Calculations on CrV3Se6 (P-1) with r2SCAN meta-GGA yield a bulk modulus of 62 GPa.